DFT results

Q: What does PBEsol give for TiV15 [#221]?
A: The unit-cell volume is 210.4 Å³ and the number of formula units Z is 1.

Task: estimate the r2SCAN result for BaCaThO4 [#36].
Answer: unit-cell volume (Z = 4) 479.9 Å³ and volume per atom 17.14 Å³

Task: estimate the GFN1-xTB (tight binding) result for CuPt-ordered GaP0.5As0.5.
Answer: unit-cell volume (hexagonal axes, 12 atoms) 277.9 Å³

Q: What does HSE06 give for CdS [P3121] (remark: doubtful)?
A: The unit-cell volume is 135.5 Å³ and the number of formula units Z is 3.

Q: What does r²SCAN+rVV10 give for Si2As2O7 [#147]?
A: The unit-cell volume (Z = 1) is 174.7 Å³ and the volume per atom is 15.88 Å³.

Task: estimate the GFN1-xTB (tight binding) result for ordered Si0.5Ge0.5 [#187].
Answer: unit-cell volume (4 atoms) 92.72 Å³

Task: estimate the LDA result for CdHgTeSe [Cm].
Answer: unit-cell volume 489.2 Å³ and number of formula units Z 4

Task: estimate the PBEsol result for Sn2C5Si [#25].
Answer: unit-cell volume (Z = 1) 100.3 Å³

Q: What does PBEsol give for Ge5C3 [#215]?
A: The unit-cell volume (8 atoms) is 115.5 Å³.

Task: estimate the r2SCAN result for CoGeSe [#4].
Answer: unit-cell volume (Z = 4) 189.4 Å³ and volume per atom 15.78 Å³

Task: estimate the r²SCAN+rVV10 result for CsDyZnSe3 [Cmcm].
Answer: unit-cell volume (Z = 4) 710.2 Å³ and volume per atom 29.59 Å³

Q: What does r2SCAN give for Cu2SiSe3 [Imm2]?
A: The unit-cell volume (12 atoms) is 248.6 Å³ and the volume per atom is 20.71 Å³.

Task: estimate the r2SCAN result for orthorhombic antiperovskite Sr3SiO.
Answer: unit-cell volume (Z = 4) 513.0 Å³ and volume per atom 25.65 Å³

Q: What does r2SCAN give for Au6GaAl [#139]?
A: The unit-cell volume is 276.3 Å³ and the number of formula units Z is 2.

Q: What does r2SCAN give for BaZn2O3 [Cmc21]?
A: The unit-cell volume is 357.4 Å³ and the number of atoms in the cell is 24.

Q: What does PBEsol give for Zn2STe [R3m]?
A: The unit-cell volume (hexagonal axes) is 281.6 Å³ and the number of formula units Z is 3.